ZnRhF6 (space group R-3) | r²SCAN | E_above_hull: 0.0 meV/atom | cohesive energy: 3.57 eV/atom | density: 4.79 g cm⁻³
phenanthrene (C₁₄H₁₀) | r²SCAN+rVV10 | E_above_hull: 138 meV/atom | cohesive energy: 5.47 eV/atom | density: 1.31 g cm⁻³